Calculated properties

compound  space group  system  method  remark  result
FeSi2 (iron disilicide)  P6/mmm, no. 191  -  PBEsol+SOC  -  average DOS within approximately ±0.2 eV of the Fermi level 0.603 states/eV per atom; largest local magnetic moment (spin contribution) 2.341 μB; maximum absolute local orbital moment 0.070 μB
SnCaLi  P-6m2, no. 187  -  DFT-r2SCAN  -  Ca-3d N(EF) per eV per Ca atom 0.29; Sn-5s N(EF) per eV per Sn atom 0.007; Sn-5p N(EF) per eV per Sn atom 0.67
MgGeP2(001) (I-42d)/InGaP2(001) (P-4m2) [zincblende (100)] heterostructure  -  -  r²SCAN+rVV10 with HSE06 band edges  not checked against measurements  valence band offset ΔEv (positive if lower in InGaP2) -0.31 eV; conduction band offset ΔEc (positive if lower in InGaP2) 0.00 eV
bilayer with ZrS3 on top of Bi2Te3  -  -  r²SCAN+rVV10 with HSE06 band edges  this method failed a lab check: barrier for holes  valence band offset ΔEv (positive if lower in ZrS3) 0.976 eV
SnSe3  P21/m  holes  r²SCAN + SOC  The undoped crystal's own electrons and holes change the coefficient by 10 μV/K or more up to 10²⁰ per cm³ at 300 K, up to 10²⁰ at 600 K and up to 10²¹ at 900 K, and the second set's often at heavier doping and lower temperature too. Those values hang on the overlap, and on giving electrons and holes the same relaxation time. r2SCAN can close a real gap. HSE06 gives these bands no gap  thermoelectric power (TEP) at 900 K with doping of 1e+18 per cubic centimetre 18 μV/K; thermoelectric power (TEP) at 900 K with doping of 1e+19 per cubic centimetre 18 μV/K; thermoelectric power (TEP) at 900 K with doping of 1e+20 per cubic centimetre 23 μV/K; thermoelectric power (TEP) at 900 K with doping of 1e+21 per cubic centimetre 37 μV/K
alpha-gallium mononitride  -  oxygen-iron pair (ON–FeGa)  DFT-HSE06  -  total magnetic moment in charge state +1 5 μB; total magnetic moment in charge state 0 4 μB
CaVP2O7  P-1  -  r²SCAN+U  -  elastic constant C44 41.1 GPa; elastic constant C55 56.7 GPa; elastic constant C66 59.0 GPa; elastic constant C14 -6.3 GPa; elastic constant C15 -10.6 GPa; elastic constant C16 2.1 GPa
Ti4AlN2  Cmcm  neutral N vacancy, N-rich  DFT-r2SCAN  -  E_form 4.31 eV
NiPt2Y3  P2_1/m, no. 11  neutral yttrium vacancy (VY) (next to 2 Ni and 5 Pt), vs. pure elements, 24 atoms/cell  MACE-MPA-0 (machine-learned potential)  -  E_form 3.35 eV
Ga2SiTe(211)  I-42d, no. 122  -  r²SCAN+rVV10  -  surface energy 0.84 J/m2
Sc2OCl2  C2/m  -  r²SCAN+rVV10  -  effective mass of electrons at an angle of 10° to the crystallographic c axis 3.8 m_e; electron effective mass along the b axis 7.0 m_e; effective electron mass at 10° to the a* axis 12 m_e
ZnPbSe2  I-42d, no. 122  -  PET-OMAD-S (machine-learned potential)  doubtful: it relaxed to a cell whose proportions differ from the given one's by over 8%  frequency of the lowest Γ-point optical mode (negative values denote imaginary frequencies) 40.46 cm⁻¹
CdMg5O6  C2/m, no. 12  -  DFT-r2SCAN  -  theoretical density 4.56 g/cm³; energy relative to the most stable decomposition products 55 meV per atom; energy of cohesion 4.85 eV/atom
Ti2RuPt  P4/mmm  -  DFT-r2SCAN  -  principal EFG component Vzz at the Ti site 0.22 ×10²¹ V/m²; EFG asymmetry parameter η at the Ti site 0.00; absolute value of eQV_zz/h at the titanium nucleus 1.29 MHz; highest nuclear quadrupole resonance frequency of titanium 0.275 MHz; principal EFG component Vzz at the Ru site -1.61 ×10²¹ V/m²; EFG asymmetry parameter η at the Ru site 0.00
Rb2S (dirubidium sulfide)  Pnma, no. 62  -  DFT-r2SCAN  -  net spin moment 0.00 μ_B/atom
CuK2P3S9  P2_1/c, no. 14  -  r²SCAN+rVV10  -  ⟨V_Bader⟩(K) 22.4 Å3; ⟨V_Bader⟩(Cu) 13.6 Å3; ⟨V_Bader⟩(P) 10.2 Å3; ⟨V_Bader⟩(S) 30.3 Å3
HfC2  P6/mmm, no. 191  -  DFT-r2SCAN  doubtful  theoretical density 11.58 g/cm³
Ti3Sc  -  (001) slab, t_film ≈ 9 Å, surface ∥ parent {0001}_hex, Y replacing the outermost Sc  DFT-r2SCAN  -  average DOS within approximately ±0.2 eV of the Fermi level 1.244 states/eV per atom
Ti2Al3  P4/m  -  G₀W₀@r²SCAN  -  τe at 2 eV (G₀W₀) 4.38 fs; electron inelastic mean free path λ at 2 eV in the G0W0 approximation 1.1 nm; electron inelastic mean free path λ at 5 eV in the G0W0 approximation 0.5 nm; quasihole lifetime at 2 eV from one-shot GW 4.6 fs; inelastic mean free path (IMFP) of 2 eV holes from G₀W₀ 1.8 nm
double perovskite WCdBa2O6  -  lithium-on-cadmium substitution (LiCd), sublattice concentration 1/4  DFT-PBEsol  doubtful  total magnetic moment per cell 0.996 μB
AlY2  I4/mmm, no. 139  -  DFT-r2SCAN  -  bare plasma frequency ωpl 3.20 eV; square root of the mean-square Fermi velocity 3.83 ×10⁵ m/s; bulk resistivity × electron mean free path 19.5 ×10⁻¹⁶ Ω m²; minimum unscreened plasma frequency 2.42 eV; maximum Drude plasma frequency 3.53 eV; figure of merit ρλ along the optimal transport axis 16.3 ×10⁻¹⁶ Ω m²
GaFeNaH6  P312, no. 149  -  DFT-r2SCAN  -  m*_DOS (electrons) 1.7 m_e; effective DOS Nc (T = 300 K) 5.4e+19 per cm³; energy offset of the second conduction band from the first 1.28 eV; mh 25 m_e; density-of-states mass md* for holes 29 m_e; valence-band effective DOS at 300 K 3.8e+21 per cm³
Ag6AlF12  R-3  -  DFT-r2SCAN  -  DOS(EF) 0.21 per eV per atom
AgGaGeS4  I-4  Sb on Ge's site  r²SCAN with HSE06 band edges  -  zero-phonon line energy E_ZPL for capture of a hole by the defect with charge -1 1.65 eV; E_rel (h⁺ capture at q = -1) 0.47 eV; ⟨ħω⟩ (h⁺ capture, initial q = -1) 26 meV; lower limit of the Huang-Rhys parameter for hole capture at q = -1 18.5; classical hole capture barrier from the configuration coordinate diagram (initial charge -1) 0.73 eV; Eem (radiative h⁺ capture, initial charge -1) 1.18 eV